1. ordered Zr$_{0.5}$Ti$_{0.5}$IrAs in Pm: DFT-r2SCAN effective mass of electrons 0.21 mₑ
2. tetragonal Ge1 Na2 S4 Zn1 in I-4, No. 82: DFT-r2SCAN calculated band gap 3.06 eV
3. MgAl$_{2}$Se$_{4}$ in R$\bar{3}$m, Al$_{\mathrm{Mg}}$ center, in the growth environment that most promotes this defect: r2SCAN+rVV10 with HSE06 band edges (remark: further charges may be stable) E$_{form}$ at the VBM (q = +1) -1.45 eV
4. Sc5CrRu6 in Immm: DFT-r2SCAN G-modulus 70.5 GPa, Young modulus 184 GPa, transverse contraction ratio 0.31, ρ$_{calc}$ 7.79 g cm⁻³, bulk modulus under hydrostatic loading 159 GPa, universal anisotropy 0.28
5. Sr$_{2}$InPbP in P2$_{1}$/m: r2SCAN+rVV10 centroid of the occupied Pb 6p PDOS (E$_{F}$ = 0) -1.83 eV, P 3p electron count per atom (filled states) 4.6, centroid of the occupied P 3p PDOS (E$_{F}$ = 0) -2.36 eV
6. Hf$_{6}$ON in P$\bar{3}$1c: DFT-r2SCAN V$_{zz}$ at the Hf nucleus -13.4 ×10²¹ V/m², quadrupole asymmetry parameter for hafnium 0.32, magnitude of the Hf quadrupole coupling constant 1094 MHz, highest Hf NQR frequency 232 MHz, V$_{zz}$ at the O nucleus -0.16 ×10²¹ V/m², quadrupole asymmetry parameter for oxygen 0.00
7. Pb5SnS5Se in P3m1, Cl substituting for Se, 1 in 4: r2SCAN+rVV10 (remark: doubtful) substitutional energy -0.44 eV
8. ordered Hg$_{0.4}$Zn$_{0.6}$S$_{0.2}$Se$_{0.8}$ in R3m, (11$\bar{2}$0) biaxial strain, ε$_{∥}$ = +3.6%, ε$_{⊥}$ = 0: DFT-r2SCAN mean nearest-neighbour distance 2.532 Å, shortest bond length from S to its first coordination sphere 2.372 Å, distance from sulfur to the furthest atom in its first coordination sphere 2.609 Å